Computed values

CaInCr2O8 (No. 119) was studied in r2SCAN+U, where its occupation n_2p per O atom equals 4.8 and its occupied O 2p band center relative to the valence band maximum equals -4.01 eV. BiZn2O2(PO4) (No. 62) was studied in r2SCAN, where its occupation n_3p per P atom equals 1.0, its occupied P 3p band center relative to the valence band maximum equals -5.91 eV, its occupation n_2p per O atom equals 5.1 and its occupied O 2p band center relative to the valence band maximum equals -3.43 eV.